- MgBa$_{2}$C$_{6}$O$_{6}$N$_{6}$ in R$\bar{3}$, #148, potassium-on-barium substitution: r2SCAN with HSE06 band edges (remark: further charges may be stable) acceptor ionization energy (0/-1) 1.25 eV, (0/-1) level's depth below the conduction band minimum 4.44 eV
- Zn$_{4}$Cd$_{2}$Se$_{3}$S$_{3}$ in P1, #1: HSE06 calculated minimum direct band gap 2.341 eV
- Al$_{7}$PtCd$_{16}$Ag$_{8}$O$_{32}$ in Cm, #8: r2SCAN volume per atom 13.9 Å³ per atom
- Ti$_{2}$SrSb$_{2}$O in P4/mmm, #123: r2SCAN magnitude of the Ti quadrupole coupling constant 40.9 MHz, highest Ti NQR frequency 8.76 MHz, electric field gradient V$_{zz}$ at Sb -3.60 ×10²¹ V/m², Sb quadrupolar asymmetry parameter η$_{Q}$ 0.00, magnitude of the Sb quadrupole coupling constant 47.3 MHz, highest Sb NQR frequency 14.2 MHz
- Co$_{4}$B$_{2}$S$_{6}$O$_{25}$ in P$\bar{1}$, #2: HSE06 ion-clamped dielectric constant 2.71, refractive index 1.65, birefringence magnitude 0.007, below-bandgap Fresnel reflectance 0.060, electronic polarizability volume 36.4 Å³ per formula unit
- Ga$_{2}$Mg$_{2}$SeS$_{4}$ in P$\bar{3}$m1, #164: r2SCAN+rVV10 Ga 4s orbital occupancy per atom 1.0, occupied Ga 4s band centre relative to the VBM -8.62 eV, Ga 4p orbital occupancy per atom 1.6, Se 4p orbital occupancy per atom 5.4, occupied Se 4p band centre relative to the VBM -2.16 eV, S 3p orbital occupancy per atom 4.8
- IrScBaO$_{6}$ in P312, #149: r2SCAN magnitude of m$_{s}$(Ir) with SOC 0.65 μB
- bilayer CuBiP2Se6 (group 148): r2SCAN+rVV10 (remark: this method failed a lab check: work of separation) separation energy per unit area 0.265 J m-2
- GaHfScGe$_{3}$ in Amm2, #38: r2SCAN reflectivity at 450 nm 54 %, reflectivity at 550 nm 52 %, reflectivity at 633 nm 55 %, reflectivity at 650 nm 55 %
- Al$_{4}$P$_{3}$As in I$\bar{4}$2m, #121, uniaxial [001] strain of +2.4%: GFN1-xTB (tight binding) volume per atom 21.6 Å³ per atom
- Gd$_{2}$Sr$_{2}$O$_{5}$ in R$\bar{3}$m, #166: r2SCAN crystallographic density D$_{x}$ 6.75 g/cm³, signed distance to the hull of all other phases (positive above) 18 meV/atom, cohesive energy (E$_{coh}$) 6.24 eV per atom
- AuAlGeSe4 in I-4: r2SCAN magnetic moment 0.00 μB/atom